First-principles data

| compound | space group | case | theory | result |
|---|---|---|---|---|
| rock-salt CaS | #225 | uniaxial ε_[001] = +2.4%, ε_⊥ = 0 | PBE | harmonic mean of the directional hole effective masses 0.506 m_0; total energy per atom referenced to zero strain 4.790 meV atom⁻¹; applied uniaxial stress (σ > 0 for tension) 2.619 GPa |
| Lu2Ga2AlN5 | #107 | - | PBE | harmonic mean of the directional hole effective masses 0.354 m_0 |